Simulation summary

[r²SCAN] Sr₂ErBiO₆ (No. 14), (001)-oriented surface (remark: with the H2O and NH3 split): E_ads(H₂O) − E_ads(NH₃) on a metal or metalloid ion = -0.93 eV